Calculated properties

[DFT-PBEsol] monoclinic V2NbHfC4 (P2/m): volume of the unit cell (Z = 1) = 81.19 Å³, volume per atom = 10.15 Å³